| crystal | symmetry | method | result |
|---|---|---|---|
| Nb9Co4Si | I4/mcm | DFT-PBE | volume of the unit cell (Z = 4) 873.0 Å³ |
| La4AuSbO4 | P4/mmm | DFT-r2SCAN | unit-cell volume 220.9 Å³; number of formula units Z 1 |